Computed values

r2SCAN meta-GGA run on Ti6IrAu (Pm-3, no. 200) finished: σ_abs/V for a small spherical nanoparticle in water at λ = 400–700 nm = 17 μm²/μm³, σ_abs/V for a small spherical nanoparticle in water at λ = 700–1350 nm = 3.2 μm²/μm³
r2SCAN meta-GGA run on Zr2CuGe2 (C2/m) finished: σ_abs/V for a small spherical nanoparticle in water at λ = 400–700 nm = 13 μm²/μm³, σ_abs/V for a small spherical nanoparticle in water at λ = 700–1350 nm = 5.1 μm²/μm³
r2SCAN meta-GGA run on La4Cu (I4/m, no. 87) finished: σ_abs/V for a small spherical nanoparticle in water at λ = 400–700 nm = 18 μm²/μm³, σ_abs/V for a small spherical nanoparticle in water at λ = 700–1350 nm = 4.0 μm²/μm³
r2SCAN meta-GGA run on NdAgSn (P63mc, no. 186) finished: σ_abs/V for a small spherical nanoparticle in water at λ = 400–700 nm = 14 μm²/μm³, σ_abs/V for a small spherical nanoparticle in water at λ = 700–1350 nm = 2.8 μm²/μm³
r2SCAN meta-GGA run on SrMg7Al5 (Imm2, no. 44) finished: σ_abs/V for a small spherical nanoparticle in water at λ = 400–700 nm = 8.7 μm²/μm³, σ_abs/V for a small spherical nanoparticle in water at λ = 700–1350 nm = 2.2 μm²/μm³
r2SCAN meta-GGA run on Y5PdIn2 (Pbam, no. 55) finished: σ_abs/V for a small spherical nanoparticle in water at λ = 400–700 nm = 23 μm²/μm³, σ_abs/V for a small spherical nanoparticle in water at λ = 700–1350 nm = 6.0 μm²/μm³
r²SCAN+rVV10 run on Sn4AsTe2S (P2/m) finished: σ_abs/V for a small spherical nanoparticle in water at λ = 400–700 nm = 8.6 μm²/μm³, σ_abs/V for a small spherical nanoparticle in water at λ = 700–1350 nm = 2.0 μm²/μm³
r2SCAN meta-GGA run on YIrB4 (I4/mmm) finished: σ_abs/V for a small spherical nanoparticle in water at λ = 400–700 nm = 11 μm²/μm³, σ_abs/V for a small spherical nanoparticle in water at λ = 700–1350 nm = 5.1 μm²/μm³
r2SCAN meta-GGA run on La2Pd3Ga4Al (P-4m2, no. 115) finished: σ_abs/V for a small spherical nanoparticle in water at λ = 400–700 nm = 23 μm²/μm³, σ_abs/V for a small spherical nanoparticle in water at λ = 700–1350 nm = 5.6 μm²/μm³
r2SCAN meta-GGA run on NaAu3Ge (Pa-3, no. 205) finished: σ_abs/V for a small spherical nanoparticle in water at λ = 400–700 nm = 16 μm²/μm³, σ_abs/V for a small spherical nanoparticle in water at λ = 700–1350 nm = 3.8 μm²/μm³
r2SCAN meta-GGA run on CaPdSn4 (Cmmm, no. 65) finished: σ_abs/V for a small spherical nanoparticle in water at λ = 400–700 nm = 18 μm²/μm³, σ_abs/V for a small spherical nanoparticle in water at λ = 700–1350 nm = 3.6 μm²/μm³
r2SCAN meta-GGA run on Li2Rh3B2 (Pbam, no. 55) finished: σ_abs/V for a small spherical nanoparticle in water at λ = 400–700 nm = 18 μm²/μm³, σ_abs/V for a small spherical nanoparticle in water at λ = 700–1350 nm = 6.7 μm²/μm³
r2SCAN meta-GGA run on AuInSn (Pnma, no. 62) finished: σ_abs/V for a small spherical nanoparticle in water at λ = 400–700 nm = 11 μm²/μm³, σ_abs/V for a small spherical nanoparticle in water at λ = 700–1350 nm = 3.4 μm²/μm³
r2SCAN meta-GGA run on AgPd3O6 (Cmmm, no. 65) finished: σ_abs/V for a small spherical nanoparticle in water at λ = 400–700 nm = 14 μm²/μm³, σ_abs/V for a small spherical nanoparticle in water at λ = 700–1350 nm = 2.5 μm²/μm³
r2SCAN meta-GGA run on Zr2VZnN (P4/mmm, no. 123) finished: σ_abs/V for a small spherical nanoparticle in water at λ = 400–700 nm = 12 μm²/μm³, σ_abs/V for a small spherical nanoparticle in water at λ = 700–1350 nm = 3.8 μm²/μm³
r2SCAN meta-GGA run on ScAuIn (P63/mmc) finished: σ_abs/V for a small spherical nanoparticle in water at λ = 400–700 nm = 18 μm²/μm³, σ_abs/V for a small spherical nanoparticle in water at λ = 700–1350 nm = 5.9 μm²/μm³
r²SCAN+rVV10 run on La5PtSe4 (I4/mmm, no. 139) finished: σ_abs/V for a small spherical nanoparticle in water at λ = 400–700 nm = 22 μm²/μm³, σ_abs/V for a small spherical nanoparticle in water at λ = 700–1350 nm = 17 μm²/μm³
r²SCAN+rVV10 run on SrCoSi (P4/nmm, no. 129) finished: σ_abs/V for a small spherical nanoparticle in water at λ = 400–700 nm = 25 μm²/μm³, σ_abs/V for a small spherical nanoparticle in water at λ = 700–1350 nm = 9.2 μm²/μm³
r2SCAN meta-GGA run on Pd6P (P21/c) finished: σ_abs/V for a small spherical nanoparticle in water at λ = 400–700 nm = 18 μm²/μm³, σ_abs/V for a small spherical nanoparticle in water at λ = 700–1350 nm = 4.6 μm²/μm³
r²SCAN+rVV10 run on La3PTe2 (C2/m) finished: σ_abs/V for a small spherical nanoparticle in water at λ = 400–700 nm = 8.3 μm²/μm³, σ_abs/V for a small spherical nanoparticle in water at λ = 700–1350 nm = 21 μm²/μm³
r2SCAN meta-GGA run on NbPd9In2 (P4/mmm, no. 123) finished: σ_abs/V for a small spherical nanoparticle in water at λ = 400–700 nm = 12 μm²/μm³, σ_abs/V for a small spherical nanoparticle in water at λ = 700–1350 nm = 2.7 μm²/μm³
r2SCAN meta-GGA run on CaCu6Ga4 (P-6m2) finished: σ_abs/V for a small spherical nanoparticle in water at λ = 400–700 nm = 22 μm²/μm³, σ_abs/V for a small spherical nanoparticle in water at λ = 700–1350 nm = 2.7 μm²/μm³
r2SCAN meta-GGA run on La2Ni4CuGe3 (P-4m2, no. 115) finished: σ_abs/V for a small spherical nanoparticle in water at λ = 400–700 nm = 20 μm²/μm³, σ_abs/V for a small spherical nanoparticle in water at λ = 700–1350 nm = 6.9 μm²/μm³
r2SCAN meta-GGA run on Ca2Pt2Ge3 (Cmcm, no. 63) finished: σ_abs/V for a small spherical nanoparticle in water at λ = 400–700 nm = 12 μm²/μm³, σ_abs/V for a small spherical nanoparticle in water at λ = 700–1350 nm = 6.0 μm²/μm³
r2SCAN meta-GGA run on La2Pd5Sn (I4mm, no. 107) finished: σ_abs/V for a small spherical nanoparticle in water at λ = 400–700 nm = 17 μm²/μm³, σ_abs/V for a small spherical nanoparticle in water at λ = 700–1350 nm = 4.5 μm²/μm³
r2SCAN meta-GGA run on BaMgNiGa2 (P4/mmm, no. 123) finished: σ_abs/V for a small spherical nanoparticle in water at λ = 400–700 nm = 14 μm²/μm³, σ_abs/V for a small spherical nanoparticle in water at λ = 700–1350 nm = 4.6 μm²/μm³
r2SCAN meta-GGA run on NiRhCu2 (P4mm) finished: σ_abs/V for a small spherical nanoparticle in water at λ = 400–700 nm = 14 μm²/μm³, σ_abs/V for a small spherical nanoparticle in water at λ = 700–1350 nm = 2.8 μm²/μm³
r2SCAN meta-GGA run on LaIrPdGa2 (P4/nmm, no. 129) finished: σ_abs/V for a small spherical nanoparticle in water at λ = 400–700 nm = 19 μm²/μm³, σ_abs/V for a small spherical nanoparticle in water at λ = 700–1350 nm = 6.2 μm²/μm³
r2SCAN meta-GGA run on Rh2TaSi (Cmcm) finished: σ_abs/V for a small spherical nanoparticle in water at λ = 400–700 nm = 9.8 μm²/μm³, σ_abs/V for a small spherical nanoparticle in water at λ = 700–1350 nm = 3.2 μm²/μm³
r2SCAN meta-GGA run on CaZn5 (P6/mmm, no. 191) finished: σ_abs/V for a small spherical nanoparticle in water at λ = 400–700 nm = 13 μm²/μm³, σ_abs/V for a small spherical nanoparticle in water at λ = 700–1350 nm = 6.1 μm²/μm³
r2SCAN meta-GGA run on SrCaPt8B2 (P6/mmm, no. 191) finished: σ_abs/V for a small spherical nanoparticle in water at λ = 400–700 nm = 16 μm²/μm³, σ_abs/V for a small spherical nanoparticle in water at λ = 700–1350 nm = 4.8 μm²/μm³
r2SCAN meta-GGA run on SrRhCd2 (Cmcm, no. 63) finished: σ_abs/V for a small spherical nanoparticle in water at λ = 400–700 nm = 22 μm²/μm³, σ_abs/V for a small spherical nanoparticle in water at λ = 700–1350 nm = 5.5 μm²/μm³